Simulation summary

Crystal; Space group; Theory; Result
Al4NP3; P3m1; GGA-PBEsol; cell volume V (8 atoms) 142.0 Å³
orthorhombic tridymite (SiO2); C2221; GGA-PBE; "cell volume V 377.1 Å³; number of atoms in the cell 24; volume per atom 15.71 Å³"
rhombohedral BaTiO3; R3m; DFT-LDA; cell volume V (hexagonal axes, 15 atoms) 184.8 Å³
body-centered cubic K; -; r2SCAN meta-GGA; cell volume V (2 atoms) 153.0 Å³